Crystal & Theory & Remark & out-of-plane optical permittivity ε$_{∞}$,⊥ of the film \\
\hline
SiO$_{2}$ (001) (I$\bar{4}$2d) (distorted by relaxation) grown on cubic TaN (100) & r2SCAN+rVV10 & this method missed its lab check & 2.25 \\